Compound	Symmetry	Theory	Deformation potential Ξ of the conduction band [eV]
rock-salt PbTe	Fm-3m	strained cells' levels (r2SCAN, without spin-orbit coupling)	0.7